When the Ta-Co compound Ta₆Co₇ [R3̄m] is calculated with r2SCAN, the volume is 13 Å³/atom.
We ran r2SCAN on Ba₄Bi₃CdO₁₂ (barium bismuth cadmium oxide) [R3̄c] and found that its density is 7.74 g/cm³, its energy above competing phases is -43 meV/atom, its cohesive energy is 4.49 eV/atom and its states at Fermi level is 0.08 per eV per atom.